When Zr2N2Te [P63/mmc] is calculated with HSE, the magnetic moment is 0.00 μB/atom.
When Cr4 In1 Ni1 S8 [F$\bar{4}$3m] is calculated with r²SCAN, the magnetic moment is 0.00 μB/atom.
When Cu2Sb-type MnAlGe [P4/nmm] is calculated with r²SCAN, the magnetic moment is 0.80 μB/atom. In experiments on it, the saturation moment per atom is 0.567 μB (Cu2Sb type).
We ran r²SCAN on Rh1 Y1 Zr2 [P4mm] and found that its magnetic moment is 0.19 μB/atom.
When palmierite-type Ba3Nb2O8 [R-3m] is calculated with r²SCAN, the magnetic moment is 0.00 μB/atom.
We ran r²SCAN on In3 S4 [I$\bar{4}$3m] and found that its magnetic moment is 0.00 μB/atom.
When Ba1 Co2 Ge2 [I4/mmm] is calculated with r²SCAN, the magnetic moment is 0.00 μB/atom.
We ran r²SCAN on Ag1 Cs2 F5 [P4/mmm] and found that its magnetic moment is 0.11 μB/atom.
When cesium manganese bromide [Pm$\bar{3}$m] is calculated with DD-RSH-CAM, the magnetic moment is 0.00 μB/atom.
When F6 Mg1 Mn2 [P4$_2$/mnm] is calculated with r2SCAN+U, the magnetic moment is 0.00 μB/atom.
We ran r2SCAN+U+rVV10 on NH$_4$Fe(HCO$_2$)Cl$_2$ [C2/c] and found that its magnetic moment is 0.33 μB/atom.
When Ca4PdGa [C2/c] is calculated with r²SCAN, the magnetic moment is 0.06 μB/atom.
We ran GGA-PBEsol on Co2 Ni1 Pt1 Ru2 [P4/mmm] and found that its magnetic moment is 0.58 μB/atom.
We ran r2SCAN+U on Ba1 Cl8 Na2 Pu1 [P2/m] and found that its magnetic moment is 0.33 μB/atom.
We ran r2SCAN+rVV10 on At3 Br3 Ce2 [P$\bar{6}$] and found that its magnetic moment is 0.00 μB/atom.
When L12 Mn$_3$Ir is calculated with OFR2, the magnetic moment is 0.39 μB/atom.